First-principles data

cubic NiSi<sub>2</sub>(111) grown on cubic Li<sub>2</sub>O(111) | r²SCAN+rVV10 (remark: this method failed a lab check: work of separation) | work of separation W<sub>sep</sub> 0.901 J m-2
TiO<sub>2</sub>(110) [P4<sub>2</sub>/mnm] grown on cubic AgI(110) | r²SCAN+rVV10 | work of separation W<sub>sep</sub> 0.42 J m-2 | shortest interfacial contact distance 2.39 Å | interface dipole Δ -0.33 eV
tetragonal MnPd(101) grown on orthorhombic Mg<sub>2</sub>PN<sub>3</sub>(100) | r²SCAN+rVV10 (remark: this method failed a lab check: work of separation) | work of separation W<sub>sep</sub> 1.35 J m-2
cubic NbN(100) grown on orthorhombic SrSi<sub>6</sub>N<sub>8</sub>(100) | r²SCAN+rVV10 (remark: this method failed a lab check: work of separation) | work of separation W<sub>sep</sub> 1.96 J m-2
rhombohedral Ga<sub>2</sub>O<sub>3</sub>(0001) grown on rhombohedral TeO<sub>3</sub>(0001) | r²SCAN+rVV10 | work of separation W<sub>sep</sub> 2.95 J m-2 | shortest interfacial contact distance 1.83 Å | interface dipole Δ -0.107 eV
rhombohedral ZnPdF<sub>6</sub>(0001) grown on hexagonal AgCoO<sub>2</sub>(0001) | r²SCAN+rVV10 | work of separation W<sub>sep</sub> 1.81 J m-2 | shortest interfacial contact distance 2.14 Å | interface dipole Δ 4.37 eV
hexagonal TiSe(10-10) grown on cubic BaF<sub>2</sub>(110) | r²SCAN+rVV10 (remark: this method failed a lab check: work of separation) | work of separation W<sub>sep</sub> 0.20 J m-2
Ce(111) on B-terminated aluminium diboride-type YB<sub>2</sub>(0001) | r²SCAN+rVV10 | work of separation W<sub>sep</sub> 5.96 J m-2 | W<sub>adh</sub> (upper limit 2 × metal surface energy) 2.87 J m-2 | contact angle θ 0 degrees | interfacial distance 1.97 Å
rhombohedral BaTiF<sub>6</sub>(10-10) grown on HfO<sub>2</sub>(100) [Pca2<sub>1</sub>] | r²SCAN+rVV10 | work of separation W<sub>sep</sub> 1.33 J m-2 | shortest interfacial contact distance 1.85 Å | interface dipole Δ -0.723 eV
hexagonal AgAlO<sub>2</sub>(10-10) grown on tetragonal CdZnTe<sub>2</sub>(112) [zincblende (110)] | r²SCAN+rVV10 | work of separation W<sub>sep</sub> 0.63 J m-2 | shortest interfacial contact distance 1.91 Å | interface dipole Δ -0.52 eV
TiN(001) on C40-type VSi<sub>2</sub>(11−21) | r²SCAN+rVV10 | work of separation W<sub>sep</sub> 2.01 J m-2 | W<sub>adh</sub> (upper limit 2 × metal surface energy) 2.01 J m-2 | contact angle θ 83 degrees | interfacial distance 2.14 Å
monoclinic Nb<sub>2</sub>O<sub>5</sub>(111) grown on orthorhombic Sr<sub>3</sub>SiO(010) | r²SCAN+rVV10 | work of separation W<sub>sep</sub> 1.97 J m-2 | shortest interfacial contact distance 1.89 Å | interface dipole Δ 2.42 eV
Pnma BiCuS2(001) on P21/c TaON(111) | r²SCAN+rVV10 | work of separation W<sub>sep</sub> 0.740 J m-2 | shortest interfacial contact distance 1.99 Å | interface dipole Δ -0.104 eV
cubic PbS(100) grown on cubic InP(100) | r²SCAN+rVV10 | work of separation W<sub>sep</sub> 0.795 J m-2 | shortest interfacial contact distance 2.76 Å | interface dipole Δ -0.544 eV
cubic Pt(100) grown on tetragonal CdZnTe<sub>2</sub>(001) [zincblende (100)] | r²SCAN+rVV10 (remark: this method failed a lab check: work of separation) | work of separation W<sub>sep</sub> 2.10 J m-2
tetragonal TeO<sub>2</sub>(110) grown on monoclinic Ta<sub>2</sub>O<sub>5</sub>(111) | r²SCAN+rVV10 | work of separation W<sub>sep</sub> 1.19 J m-2 | shortest interfacial contact distance 1.93 Å | interface dipole Δ -1.34 eV
cubic Ti<sub>3</sub>AlC(100) grown on tetragonal SrNb<sub>4</sub>O<sub>6</sub>(001) | r²SCAN+rVV10 | work of separation W<sub>sep</sub> 3.29 J m-2 | shortest interfacial contact distance 2.03 Å | V<sub>CPD</sub> 1.35 eV
I41/a SrWO4(101) on P-6m2 InSe(0001) | r²SCAN+rVV10 | work of separation W<sub>sep</sub> 0.30 J m-2 | shortest interfacial contact distance 3.09 Å | interface dipole Δ -0.28 eV
Sn(100) on Sn-terminated orthorhombic perovskite-type SrSnO<sub>3</sub>(010) | r²SCAN+rVV10 (remark: this method failed a lab check: a work of adhesion's change between two substrates) | work of separation W<sub>sep</sub> 1.03 J m-2 | W<sub>adh</sub> (upper limit 2 × metal surface energy) 1.03 J m-2 | contact angle θ 42 degrees
Pa-3 MgTe2(110) on Fd-3m Ge(110) | r²SCAN+rVV10 | work of separation W<sub>sep</sub> 1.21 J m-2 | shortest interfacial contact distance 2.63 Å | interface dipole Δ -0.544 eV
orthorhombic Cs<sub>2</sub>P<sub>3</sub>(001) grown on hexagonal MoTe<sub>2</sub>(0001) | r²SCAN+rVV10 | work of separation W<sub>sep</sub> 0.254 J m-2 | shortest interfacial contact distance 3.73 Å | interface dipole Δ -2.83 eV
hexagonal Hf(0001) grown on cubic GaP(110) | r²SCAN+rVV10 (remark: this method failed a lab check: work of separation) | work of separation W<sub>sep</sub> 2.86 J m-2
tetragonal MoSi<sub>2</sub>(001) grown on tetragonal Mn<sub>2</sub>Au(001) | r²SCAN+rVV10 | work of separation W<sub>sep</sub> 3.76 J m-2 | shortest interfacial contact distance 2.66 Å | V<sub>CPD</sub> 0.707 eV
tetragonal MoSi<sub>2</sub>(101) grown on hexagonal Ru(10-11), coincidence cell 4 | r²SCAN+rVV10 | work of separation W<sub>sep</sub> 4.99 J m-2 | shortest interfacial contact distance 2.25 Å | V<sub>CPD</sub> 0.116 eV